{"compound": "ordered Sc0.5Al0.5N", "space_group": "R-3m, #166", "system": "compare: mixture", "method": "RPBE", "Eg (RPBE) [eV]": 0.88}
{"compound": "LaNiAl4", "space_group": "Cmcm", "system": "compare: mixture", "method": "RPBE", "Eg (RPBE) [eV]": 0.00}
{"compound": "Ca2F4Sb", "space_group": "P-3m1, #164", "system": "compare: mixture", "method": "RPBE", "Eg (RPBE) [eV]": 0.86}